1. dinickel boride (Ni₂B) (#140): r²SCAN volume of the unit cell 102.4 Å³, number of atoms in the cell 12
2. BaGaGeH (#156): MS2 unit cell volume 84.47 Å³, number of atoms in the cell 4
3. Mn2Co4SnSb (R-3m): LDA unit cell volume (hexagonal axes) 300.3 Å³, number of formula units Z 3, volume per atom 12.51 Å³
4. La₂Mg₂Pd (#139): r²SCAN cell volume V 273.3 Å³, number of atoms in the cell 10, volume per atom 27.33 Å³
5. Ca₃Pt₄Zn₇ (#12): r²SCAN unit cell volume 507.9 Å³, number of atoms in the cell 28
6. 27R-silicon carbide: CHGNet 0.3.0 (machine-learned potential) cell volume (hexagonal axes, 54 atoms) 566.8 Å³
7. CuAg8 (P-31m): r²SCAN unit cell volume 150.1 Å³, number of formula units Z 1
8. C15 W₂Zr: r²SCAN volume of the conventional unit cell (24 atoms) 444.2 Å³
9. N₃Nb₂Zr (#155): r2SCAN+D3(BJ)-ATM volume of the conventional unit cell (hexagonal axes) 396.5 Å³, number of formula units Z 6
10. zincblende beryllium oxide: PBEsol volume of the conventional unit cell 55.02 Å³, number of atoms in the cell 8
11. Ba6SnSiO2 (P4/mmm): LDA cell volume V 299.0 Å³, number of atoms in the cell 10, volume per atom 29.90 Å³
12. Al₃LaMg₄ (#123): MS1 unit cell volume (8 atoms) 193.7 Å³, volume per atom 24.21 Å³
13. Hf4RuAl (I422): mBEEF volume of the conventional unit cell (Z = 2) 227.8 Å³
14. BLaNTi (#129): r2SCAN+rVV10 unit cell volume (8 atoms) 121.9 Å³, volume per atom 15.24 Å³
15. tetragonal calcium metasilicate perovskite (#140): HSE06 unit cell volume 181.6 Å³, number of atoms in the cell 20
16. HgTe₄Zn₃ (#215): PBEsol unit-cell volume 236.0 Å³, number of atoms in the cell 8
17. AuNb₃ (#223): PET-OMat-S (machine-learned potential) unit cell volume (Z = 2) 144.1 Å³
18. BiTi₃ (#223): r²SCAN unit cell volume 149.8 Å³, number of atoms in the cell 8
19. AuFeSi₂ (#4): r²SCAN unit cell volume 1112 Å³, number of atoms in the cell 80
20. Al₇Cu₆Ni (#10): HSE06 cell volume V (14 atoms) 181.8 Å³, volume per atom 12.99 Å³
21. Zr2N2O (C2/m): PBE cell volume 369.2 Å³, number of formula units Z 6, volume per atom 12.31 Å³
22. Hf₅Mg₃N₈ (#166): r²SCAN unit cell volume (hexagonal axes, 48 atoms) 538.6 Å³
23. Cu2Zn3O2(AsO4)2 (P-1): r2SCAN+U+rVV10 unit-cell volume 194.0 Å³, number of formula units Z 1, volume per atom 11.41 Å³
24. Cd₅HgS₆ (#8): Stillinger-Weber (force field) unit-cell volume (Z = 2) 597.2 Å³